Calculated properties

Compound & Space group & Theory & Magnetic moment per formula unit [μB] \\
\hline
Cu₁₁Cd₆Sn₅RuSiTe₁₈Se₆ & P1, No. 1 & r²SCAN+rVV10 & 0.00 \\